DFT results

We ran DFT-r2SCAN on Ag<sub>4</sub>In<sub>5</sub>Sr<sub>2</sub> [Fmmm, #69] and found that its formation energy is -0.28 eV per atom.
When AgBr<sub>5</sub>CdK<sub>2</sub> [Cmc2<sub>1</sub>, #36] is calculated with r2SCAN+rVV10, the formation energy is -1.31 eV per atom.
We ran r2SCAN+D4 on Nb2PtTe6 [C2/m] and found that its formation energy is -0.48 eV per atom.
We ran RPA@r2SCAN on B<sub>2</sub>Pt<sub>3</sub>Y [P6/mmm, #191] and found that its formation energy is -0.58 eV per atom.
We ran DFT (LDA) on KLiO [F-43m, #216] and found that its formation energy is -1.30 eV per atom.
We ran MACE-MPA-0 (machine-learned potential) on O<sub>5</sub>Sr<sub>2</sub>Y<sub>2</sub> [C2/m, #12] and found that its formation energy is -3.29 eV per atom.
When Te2SbAsCl2 [Cm] is calculated with r2SCAN+D3(BJ), the formation energy is -0.47 eV per atom.
We ran DFT-r2SCAN on NiPt<sub>3</sub>Ta<sub>2</sub> [Pmmm, #47] and found that its formation energy is -0.67 eV per atom.